Calculated properties

Compound & Space group & Functional & Result \\
\hline
monoclinic NbO$_3$Rb$_2$ & C2/m, #12 & DFT (r2SCAN) & unit-cell volume (24 atoms) 538.6 Å³ \\
YCuTe2 & P3m1 & r²SCAN+rVV10 & cell volume (4 atoms) 111.3 Å³ \\
cubic BIr$_6$Y$_2$ & Fm-3m, #225 & PET-OMat-S (machine-learned potential) & unit cell volume (36 atoms) 561.3 Å³ \\
FeLaO$_3$ perovskite & Pnma, #62 & r²SCAN+U+rVV10 & cell volume 242.0 Å³; number of atoms in the cell 20 \\
tetragonal AlCa$_4$InLa$_2$O$_2$ & I4/mmm, #139 & DFT (r2SCAN) & unit-cell volume (20 atoms) 478.8 Å³ \\
monoclinic Ag$_3$Br$_6$Cl$_2$Mo & C2/m, #12 & r²SCAN+U+rVV10 & unit cell volume (24 atoms) 623.8 Å³ \\
rock-salt PbTe & - & DFT (LDA) & cell volume 258.1 Å³; number of atoms in the cell 8 \\
rhombohedral CoFeNi$_3$ & R3m, #160 & DFT (r2SCAN) & cell volume V (hexagonal axes, Z = 3) 162.3 Å³ \\
SiSn & Cm & DFT (r2SCAN) & unit cell volume 322.6 Å³; number of formula units Z 6; volume per atom 26.89 Å³ \\
tetragonal Pb$_2$TiZn & P4/mmm, #123 & DFT (r2SCAN) & conventional cell volume 87.78 Å³; number of atoms in the cell 4 \\
monoclinic Cu$_2$GaP$_3$S$_3$Si$_2$Zn & P2, #3 & r²SCAN+rVV10 & cell volume V 873.1 Å³; number of atoms in the cell 48 \\
tetragonal Al$_2$Te$_3$ & I4$_1$md, #109 & PET-OMat-S (machine-learned potential) & cell volume V 738.6 Å³; number of atoms in the cell 20 \\
orthorhombic AgF$_7$Ir & Pnma, #62 & DFT (r2SCAN) & unit cell volume (36 atoms) 580.3 Å³; volume per atom 16.12 Å³ \\
rhombohedral OPSmZn & R-3m, #166 & DFT (r2SCAN) & unit cell volume (hexagonal axes) 412.8 Å³; number of atoms in the cell 24 \\
trigonal BaSi2 & P-3m1 & DFT (LDA) & unit cell volume 71.78 Å³; number of atoms in the cell 3 \\
LaAlGe2 & Cmcm & DFT (r2SCAN) & unit cell volume (16 atoms) 360.2 Å³ \\